Computed values

Ge(TeO3)2 [P21/c] by r2SCAN shifted to the HSE06 gap => refractive index at long wavelengths 1.92, electronic permittivity 3.67, refractive index at 589 nm 1.96, birefringence at long wavelengths 0.063, birefringence at 589 nm 0.070, Abbe number 32
Np2BaF8 [C2/m, No. 12] by r2SCAN shifted to the HSE06 gap => refractive index at long wavelengths 1.62, electronic permittivity 2.61, refractive index at 589 nm 1.63, birefringence at long wavelengths 0.043, birefringence at 589 nm 0.049, Abbe number 54